Calculated properties

compound, symmetry, functional, remark, result
YGaTiO5, Pbam, r2SCAN, -, unit cell volume 362.6 Å³; number of atoms in the cell 32
Ba₃Al₆Ge₂O₁₆, C2, r2SCAN, -, unit-cell volume (54 atoms) 835.4 Å³
Fr₂Na₃Cl₅, C2/m, PBEsol, -, volume of the unit cell (20 atoms) 606.6 Å³; volume per atom 30.33 Å³
Ga₃BSb₄, P4̄m2, HSE06, -, volume of the conventional unit cell (8 atoms) 207.0 Å³; volume per atom 25.88 Å³
Ta₃Co₄Ge₄, Immm, r2SCAN, -, cell volume (22 atoms) 300.4 Å³; volume per atom 13.66 Å³
cubic caesium silver antimony chloride, -, HSEsol, -, unit cell volume (40 atoms) 1190 Å³; volume per atom 29.74 Å³
LaIr₂, Fd3̄m, PBEsol, -, unit-cell volume 446.0 Å³; number of formula units Z 8; volume per atom 18.58 Å³
YCuAs₂, P4/nmm, MACE-MPA-0 (machine-learned potential), -, cell volume (Z = 2) 152.3 Å³
Ca₂H₃Cl, P3̄m1, r²SCAN+D3(BJ), -, volume of the unit cell (Z = 1) 81.94 Å³
TlSrPS4, P21/m, r²SCAN+rVV10, -, cell volume 367.4 Å³; number of atoms in the cell 14; volume per atom 26.24 Å³
FePd₂Au, I4/mmm, r2SCAN, -, conventional cell volume 120.2 Å³; number of atoms in the cell 8
CaBi₂, Cmcm, r²SCAN+rVV10, -, conventional cell volume 366.6 Å³; number of atoms in the cell 12
R-niobia, -, r²SCAN+rVV10, -, volume of the conventional unit cell 195.0 Å³; number of atoms in the cell 14
NiCu₄Al₅, Cm, r2SCAN, -, cell volume V (Z = 2) 269.0 Å³
RuNiSi₂, Cm, MACE-MPA-0 (machine-learned potential), -, unit cell volume (8 atoms) 97.82 Å³
ZrGeTe₃, C2/m, r²SCAN+rVV10, -, conventional cell volume 620.8 Å³; number of atoms in the cell 20; volume per atom 31.04 Å³
AgCdI₃, C2/m, r2SCAN, -, cell volume (20 atoms) 734.0 Å³
Cm₂Ti₂O₅S₂, I4/mmm, r²SCAN+rVV10, -, cell volume (22 atoms) 335.7 Å³
Sr₂La₂CoTe₂O₁₂, R3̄, PBEsol, doubtful: two programs disagree under PBEsol, "cell volume V (hexagonal axes, 57 atoms) 735.6 Å³; volume per atom 12.91 Å³"
Ag₂CdSiSTe₃, Cm, r2SCAN, -, cell volume V (Z = 2) 463.1 Å³
zincblende indium monoantimonide, -, LDA, -, volume of the conventional unit cell (Z = 4) 270.0 Å³
rocksalt common salt, Fm3̄m, r²SCAN+rVV10, -, unit cell volume 172.6 Å³; number of atoms in the cell 8
CaNbSbO₆, Cm, PBEsol, -, conventional cell volume (Z = 2) 248.2 Å³
LiBaSrAlO₄, Cmc2₁, PBE, -, unit cell volume (32 atoms) 467.2 Å³